First-principles data

crystal, symmetry, functional, remark, magnetic moment [μB per formula unit]
Co2CuAl4, C2/m, DFT-PBEsol, another spin order may be lower, 0.68
marinite Li2MnO8S2, -, DFT-r2SCAN, -, 0.00
AgHfPdTi, "P4mm, #99", DFT-r2SCAN, -, 0.00
ScSi, Pnma, DFT-r2SCAN, -, 0.00
Ir3WO8, Immm, DFT-r2SCAN, the magnetic order is undecided, 1.18
SrSiO3, Pm-3m, DFT-r2SCAN, -, 0.00
LiO5V2, "Cmc2_1, #36", r²SCAN+U, -, 0.00
NdB4C2, P4/mmm, DFT (LDA), another spin order may be lower, 3.42
Mg3O8Zn, "R-3, #148", DFT-r2SCAN, -, 0.00
Ga2Ge2Ta, "Pnma, #62", DFT-r2SCAN, -, 0.00
Cr2Ga7La3, "Cmmm, #65", DFT-PBE, another spin order may be lower, 5.69
Hg2Mg, "I4/mmm, #139", DFT-r2SCAN, -, 0.00
KBa2IrO6, P21/c, r²SCAN+rVV10, -, 0.00
Fe6O12Sr4Te, "I-43m, #217", DFT-r2SCAN, -, 0.00
"iron(II,III) oxide", "R-3, #148", r²SCAN+U, -, 0.00
FeNi3S4, "P-43m, #215", DFT-PBEsol, -, 0.48
Co4GeMn2Si, "P4/mmm, #123", WC, -, 10.0
O8RuS2Tl, "C2/m, #12", DFT-r2SCAN, -, 0.00
Ni6Pd3Pt, "Pm, #6", DFT-PBEsol, another spin order may be lower, 5.43
BC3FeMn3, "Pm, #6", DFT (LDA), another spin order may be lower, 6.27
BiGdNa2Te4, "Cccm, #66", r²SCAN+rVV10, -, 0.00
N8NbZr7, "Fm-3m, #225", DFT-r2SCAN, -, 0.00
Au2Pt3, "Cmcm, #63", DFT-r2SCAN, -, 0.00
Sc2V3O8, Cmc21, DFT-r2SCAN, the magnetic order is undecided, 5.00
Ga2NSc6, "Fm-3m, #225", DFT-r2SCAN, the magnetic order is undecided, 1.11
NdW6Se8, R-3, r²SCAN+rVV10, 4f moments left out, 0.00
Ca2HfO6Ru, "C2/m, #12", TPSS, another spin order may be lower, 2.0
GaLiMgN4Sr2Zn, "P2_1, #4", HSEsol, -, 0.00
In7O32PdSV7, "P1, #1", DFT-PBEsol, -, 0.00
Ti4ON, P2/m, DFT-r2SCAN, -, 0.00
MnTi2O4, Fd-3m, DFT (LDA), another spin order may be lower, 3.87
As2SrZn2, "P-3m1, #164", r²SCAN+rVV10, -, 0.00